First-principles data

According to r²SCAN+rVV10, C14H11NO [No. 2] has an electron effective mass along a direction 10° from [11−1] of 2.1 m_e, an electron eff. mass (26° off the (100) normal) of 3.3 m_e and an electron effective mass along a direction 4° from [011] of 11 m_e. At the r²SCAN+rVV10 level, Tl3TmY2S6 [C2/m] shows an effective electron mass along c* of 0.67 m_e, an electron effective mass along the b axis of 1.1 m_e and an electron effective mass along the a axis of 1.1 m_e. At the r2SCAN level, CuS2O7 [P-1] shows an electron effective mass along a direction 4° from [11−1] of 40 m_e. At the r²SCAN+U+rVV10 level, MnSn2(BO3)2 [No. 12] shows an electron effective mass along the b axis of 0.26 m_e, an electron effective mass along a direction 8° from [101] of 0.66 m_e and an electron effective mass along a direction 23° from [10−1] of 1.2 m_e. At the r2SCAN level, SrMnHfN3 [P21/m] shows an electron effective mass along a direction 10° from [101] of 0.72 m_e, an electron effective mass along a direction 16° from [10−1] of 2.0 m_e and an electron effective mass along the b axis of 3.1 m_e. At the r²SCAN+rVV10 level, K3MgBr5 [No. 140] shows a me* (∥ ab) of 0.37 m_e and an electron effective mass along c of 0.35 m_e. At the r²SCAN+rVV10 level, C16H16O5 [P21] shows an electron effective mass along the b axis of 7.6 m_e and an electron effective mass along the a axis of 11 m_e. According to r²SCAN+U, CaV2(PO4)3 [No. 5] has an electron effective mass along the a axis of 12 m_e and an electron effective mass along the b axis of 31 m_e.